Computed values

Task: estimate the r2SCAN meta-GGA result for a (112)-oriented SrGa<sub>2</sub>(P<sub>2</sub>O<sub>7</sub>)<sub>2</sub> surface in P-1 (half a layer of O termination above O).
Answer: E − E<sub>VBM</sub> of occupied surface states 0.23 eV, energy separation of unfilled surface states below the conduction-band bottom 0.64 eV and direction-averaged surface stress (tensile positive) 2.3 N/m